First-principles data

formula, symmetry, system, measured, theory, mean lattice thermal conductivity at 300 K by the Boltzmann equation in a learned potential [W/(m K)], lattice thermal conductivity in its best direction at 300 K by the Boltzmann equation in a learned potential [W/(m K)], lattice thermal conductivity in its worst direction at 300 K by the Boltzmann equation in a learned potential [W/(m K)], ratio of the best direction's lattice thermal conductivity to the worst's at 300 K by the Boltzmann equation in a learned potential, mean lattice thermal conductivity with one isotope of each element at 300 K by the Boltzmann equation in a learned potential [W/(m K)], "mean width of the phonons, as a share of their frequency, at 300 K by the Boltzmann equation in a learned potential [%]"
ZnAl2O4, Fd-3m, temperature: 300, "thermal conductivity = 27.3 W/(m K) (ceramic, 97.0% dense, xenon flash)", "Boltzmann equation in PET-MAD, on a structure that the potential relaxed and DFT didn't", 25.80, 25.80, 25.80, 1.00, 26.58, 0.85